{"formula": "CuNb2O6 (copper niobate)", "sg": "C2", "xc": "r2SCAN meta-GGA", "magnetic moment [μB per formula unit]": 1.00}
{"formula": "LiB13C2", "sg": "Imma", "xc": "rev-vdW-DF2", "magnetic moment [μB per formula unit]": 0.00}
{"formula": "Cr3Si4Y2", "sg": "P21/c", "xc": "r2SCAN meta-GGA", "magnetic moment [μB per formula unit]": 0.00}
{"formula": "CrLiO3V", "sg": "C2/m", "xc": "PBE+U", "magnetic moment [μB per formula unit]": 3.0}
{"formula": "BNiPd8", "sg": "C2/m", "xc": "DFT (PBEsol)", "remark": "the magnetic order is undecided", "magnetic moment [μB per formula unit]": 0.00}
{"formula": "Ba3O7V2", "sg": "I4/mmm", "xc": "DFT (PBEsol)", "magnetic moment [μB per formula unit]": 0.48}
{"formula": "Br3MnTl", "sg": "Pm-3m", "xc": "DFT (PBEsol)", "magnetic moment [μB per formula unit]": 0.00}
{"formula": "Cr3IrPt2Zr6", "sg": "Cmmm", "xc": "HSE06 hybrid DFT", "remark": "doubtful: the cells may be in different spin or electronic states, so their differences needn't come from the stated change; another spin order may be lower", "magnetic moment [μB per formula unit]": 5.21}
{"formula": "AgCl6K2Mn", "sg": "C2/m", "xc": "r2SCAN+U+rVV10", "magnetic moment [μB per formula unit]": 4.0}
{"formula": "N2OTaTi", "sg": "Fmmm", "xc": "optB88-vdW", "remark": "another spin order may be lower", "magnetic moment [μB per formula unit]": 0.99}
{"formula": "brunogeierite (iron orthogermanate)", "xc": "DFT-LDA", "remark": "other calculations of this phase find no net moment", "magnetic moment [μB per formula unit]": 8.00}
{"formula": "M'-type gadolinium tantalate", "xc": "PBEsol+SOC", "remark": "other calculations of this phase find no net moment", "magnetic moment [μB per formula unit]": 6.95}
{"formula": "RbMnO2", "sg": "Pmn21", "xc": "r2SCAN+U+rVV10", "magnetic moment [μB per formula unit]": 0.00}
{"formula": "Hf5MoN6", "sg": "C2/m", "xc": "r2SCAN meta-GGA", "magnetic moment [μB per formula unit]": 0.00}
{"formula": "orthorhombic terbium manganite", "xc": "vdW-DF3-opt2", "remark": "in its own antiferromagnetic order; 4f moments left out", "magnetic moment [μB per formula unit]": 0.00}
{"formula": "F2MgMn2Na2P2", "sg": "P-3m1", "xc": "r2SCAN meta-GGA", "magnetic moment [μB per formula unit]": 0.00}
{"formula": "Ga2SiTa2Zr3", "sg": "Cmcm", "xc": "r2SCAN meta-GGA", "magnetic moment [μB per formula unit]": 0.00}
{"formula": "BiZr2", "sg": "I4/mmm", "xc": "DFT (PBEsol)", "magnetic moment [μB per formula unit]": 0.00}
{"formula": "spinel FeMn2O4", "sg": "I41/amd", "xc": "r2SCAN+U", "magnetic moment [μB per formula unit]": 4.00}
{"formula": "AsBrCa2", "sg": "I41/amd", "xc": "r2SCAN meta-GGA", "magnetic moment [μB per formula unit]": 0.00}
{"formula": "Cl8Mn2NaRb3", "sg": "P-3m1", "xc": "r2SCAN+U+rVV10", "magnetic moment [μB per formula unit]": 0.00}
{"formula": "Cd2Ru", "sg": "P4/mmm", "xc": "DFT-LDA", "magnetic moment [μB per formula unit]": 0.00}
{"formula": "CoCuIn2Se5", "sg": "P1", "xc": "r2SCAN+rVV10", "remark": "the magnetic order is undecided", "magnetic moment [μB per formula unit]": 0.28}
{"formula": "Hf6NiSn2", "sg": "P-62m", "xc": "r2SCAN meta-GGA", "magnetic moment [μB per formula unit]": 0.00}
{"formula": "Mn2NiY2", "sg": "Cmce", "xc": "r2SCAN meta-GGA", "magnetic moment [μB per formula unit]": 6.2}
{"formula": "Mn4CoB2Si", "sg": "I4/mcm", "xc": "DFT (PBE)", "magnetic moment [μB per formula unit]": 9.65}
{"formula": "FeINa2O6", "sg": "P21/c", "xc": "r2SCAN+U", "magnetic moment [μB per formula unit]": 0.00}
{"formula": "ZnCuAl4O8", "sg": "F-43m", "xc": "r2SCAN meta-GGA", "remark": "another spin order may be lower", "magnetic moment [μB per formula unit]": 1.00}
{"formula": "Eu2O2(SO4)", "sg": "C2/c", "xc": "revPBE", "magnetic moment [μB per formula unit]": 12.00}
{"formula": "MnPdPt3Zn3", "sg": "Pmmm", "xc": "DFT (PBEsol)", "remark": "another spin order may be lower", "magnetic moment [μB per formula unit]": 4.44}
{"formula": "Pb2NiWO6 (lead nickel tungstate)", "sg": "Fm-3m", "xc": "LAK", "remark": "other calculations of this phase find no net moment", "magnetic moment [μB per formula unit]": 2.0}
{"formula": "Cu3Mn2O6", "sg": "C2/m", "xc": "r2SCAN meta-GGA", "remark": "the magnetic order is undecided", "magnetic moment [μB per formula unit]": 0.00}